Calculated properties

Within r²SCAN+U, cobalt manganese titanium oxide (CoMn2TiO6) [R3] is found to have a formation energy from the elements of -2.2 eV per atom.
Pmmn Cu3Ge(001) on Fm-3m TiN(100) was studied in r²SCAN+rVV10, where its work of separation (WoS) equals 1.58 J/m2, its smallest cross-interface atomic separation equals 2.03 Å and its contact potential difference V_CPD equals 1.68 eV.
Within r²SCAN+rVV10 with HSE06 band edges, the N_Se defect in antifluorite disodium selenide [Fm-3m] is found to have a 0–0 transition energy for hole capture starting from charge state -1 of 2.33 eV, a Franck-Condon shift dFC for capture of a hole by a center of charge -1 of 0.60 eV, a mean phonon energy ħω for hole capture at q = -1 of 25 meV, a lower bound on the electron–phonon coupling strength (Huang–Rhys S) for hole capture at defect charge -1 of 23.5, a classical barrier for nonradiative hole capture in charge state -1 of 1.25 eV and an Eem (radiative h⁺ capture, initial charge -1) of 1.73 eV.
Li2TeS3 [P21/c] was studied in r²SCAN shifted to the HSE06 gap, where its calculated excess of the optical onset over the energy gap equals 0.24 eV, its E_onset (direct absorption, α = 10/μm) equals 2.63 eV, its direct-transition absorption coefficient α(589 nm) equals 1.3 per μm and its ideal solar cell efficiency η (thickness L = 0.5 μm, direct absorption) equals 20.9 %.
Within MS0, rubidium potassium iridium oxide (Rb2KIrO6) [Fm-3m] is found to have a mean atomic volume of 18 A^3/atom.
thallium mercury telluride (Tl2Hg3Te4) [C2/c] was studied in vdW-DF-cx, where its lattice parameter a equals 12.550 Å, its b lattice parameter equals 7.484 Å, its lattice constant c equals 13.526 Å and its angle β between lattice vectors a and c equals 117.71 degrees.
Within r²SCAN, strontium copper arsenide (SrCu5As2) [Immm] is found to have an imaginary part of the interband dielectric function at 0.5 eV of 23, an imaginary part of the interband dielectric function at 0.75 eV of 26, an imaginary part of the interband dielectric function at 1 eV of 25, an imaginary part of the interband dielectric function at 1.25 eV of 13, an imaginary part of the interband dielectric function at 1.5 eV of 8.6 and an imaginary part of the interband dielectric function at 2 eV of 7.5.
Within r²SCAN, AgN3O4 [Pbca] is found to have an elastic stiffness C44 of 10.1 GPa, an elastic stiffness C55 of 5.4 GPa and an elastic stiffness C66 of 5.6 GPa.
amorphous Sb23Ge21Te56 was studied in r²SCAN+rVV10 (remark: a learned potential made the glass; this method failed its lab check; its conductivities tend to be low), where its thermal conductivity (Allen-Feldman, 600 K) equals 0.166 W/m·K.
CuGaCOCl4 [P-1] was studied in r²SCAN+rVV10, where its energy spacing of the two uppermost valence bands equals 0.00 eV.
Within r²SCAN, zinc beryllium telluride (ZnBe2Te3) [Cc] (at a temperature of 600 K) is found to have a median free path of the heat carriers of 86 nm, a κ-weighted median phonon speed of 2.2 km/s and a τ_median of heat-conducting phonons of 32 ps.
Within HSE, the (011) surface of NaAg3O2 [Ibam] (ending in half a plane of Na over O, from the bulk band edges) is found to have a surface EA of 2.6 eV.